First-principles data

At the r²SCAN level, Ti₂NbMn [P4/mmm, tetragonal] shows a density of states at the Fermi level of 0.75 per eV per atom.